Simulation summary

Crystal	Space group	Case	Functional	Result
Ni5 Sn1 Zn2	I4/mmm	-	DFT (r2SCAN)	ρλ product along the least favorable axis 12.7 ×10⁻¹⁶ Ω m²
Cs2 Hg1 Rb2 Sb2	R-3m	+2% biaxial strain in the (0001) plane, other dimensions held	PET-MAD-S 1.6 (machine-learned potential)	E_strain 2.940 meV/atom; ⟨σ_∥⟩ (tension positive) 0.428 GPa
SrScInCl6	P-31c	-	r2SCAN+rVV10	Bader volume averaged over Sr sites 19.2 Å3; Bader volume averaged over Sc sites 9.7 Å3; Bader volume averaged over In sites 31.2 Å3; Bader volume averaged over Cl sites 34.6 Å3
Ti2Ga3	P4/m	-	DFT (r2SCAN)	partial DOS of Ti 3d states at E_F per eV and Ti atom 0.98; partial DOS of Ga 4s states at E_F per eV and Ga atom 0.025; partial DOS of Ga 4p states at E_F per eV and Ga atom 0.15